Simulation summary

When ScGaAl6N8 in P1 is calculated with r²SCAN (remark: doubtful: it includes the strain energy of another functional's geometry), the alloy formation enthalpy from the Cm parent compounds GaAl3N4 and ScAl3N4 is 5.195 meV atom⁻¹.